Formula & Space group & Theory & Absorption of a small sphere in water (400 to 700 nm) [μm²/μm³] & Absorption of a small sphere in water (700 to 1350 nm) [μm²/μm³] \\
\hline
orthorhombic MgNi2Si & Pnma, No. 62 & DFT-r2SCAN & 20 & 5.7 \\
Zr2Pd3Si4 & Cmce & DFT-r2SCAN & 13 & 4.9 \\
tetragonal Nb3Rh2Ir & P4/mmm, No. 123 & DFT-r2SCAN & 9.1 & 5.3 \\
tetragonal WCoNi2 & I-4m2, No. 119 & DFT-r2SCAN & 6.6 & 3.2 \\
tetragonal CdIn5Ga4 & P4/mmm, No. 123 & DFT-r2SCAN & 3.0 & 0.90 \\
Rh6In2C & P4/mmm & DFT-r2SCAN & 16 & 3.9 \\
tetragonal Ca2Cu4Ga3Sn & P-4m2, No. 115 & DFT-r2SCAN & 26 & 4.1 \\
BaPt2Cu & R-3m & DFT-r2SCAN & 20 & 5.2 \\
tetragonal CaRh4Si3 & P4/mmm, No. 123 & DFT-r2SCAN & 19 & 6.6 \\
cubic Ba4Mg6F19 & I23, No. 197 & DFT-r2SCAN & 4.4 & 8.8 \\
tetragonal Mn2CoZnN & P4/mmm, No. 123 & DFT-r2SCAN & 17 & 6.9 \\
cubic CaLu2 & Fd-3m, No. 227 & DFT-r2SCAN & 29 & 7.0 \\
tetragonal PtCrO4 & I4_1md, No. 109 & DFT-r2SCAN & 6.8 & 6.0 \\
tetragonal Pt2VGa & P4/mmm, No. 123 & DFT-r2SCAN & 9.8 & 4.4 \\
orthorhombic SrAl2Ge2 & Pnma, No. 62 & DFT-r2SCAN & 6.0 & 0.81 \\
YPdAl & Pbcm & DFT-r2SCAN & 25 & 5.3 \\
tetragonal LaTiIr2Zn & I-4m2, No. 119 & DFT-r2SCAN & 11 & 5.0 \\
monoclinic PtAuSb4 & P2_1/c, No. 14 & DFT-r2SCAN & 9.3 & 3.1 \\
trigonal Ta2W & P-3m1, No. 164 & DFT-r2SCAN & 13 & 5.7 \\
orthorhombic CaPd2Ag10 & Fmmm, No. 69 & DFT-r2SCAN & 33 & 3.1 \\
monoclinic Sr2AgZn & P2_1/m, No. 11 & DFT-r2SCAN & 44 & 5.4 \\
Ba2MgAg3Al4 & P-4m2 & DFT-r2SCAN & 27 & 5.2 \\
monoclinic CaPt8P2 & C2/m, No. 12 & DFT-r2SCAN & 17 & 4.7 \\
orthorhombic La4Ni3Ir & Pmm2, No. 25 & DFT-r2SCAN & 14 & 5.0 \\
LaY2ZrN4 & P2/m & DFT-r2SCAN & 7.4 & 27 \\
monoclinic In3Se2S2 & C2/m, No. 12 & r2SCAN+rVV10 & 4.4 & 12 \\
orthorhombic YCuZn3 & Cmcm, No. 63 & DFT-r2SCAN & 31 & 2.3 \\
orthorhombic YPtGa4 & Cmcm, No. 63 & DFT-r2SCAN & 12 & 4.1 \\
orthorhombic W2MoNiB3 & Cmcm, No. 63 & DFT-r2SCAN & 12 & 4.2 \\
orthorhombic Zr6MoRu5 & Cmmm, No. 65 & DFT-r2SCAN & 9.2 & 4.8 \\
rhombohedral Ni3Au2Sn2 & R-3m, No. 166 & DFT-r2SCAN & 20 & 5.8 \\
orthorhombic BaPd3Bi & Imma, No. 74 & r2SCAN+rVV10 & 21 & 6.4 \\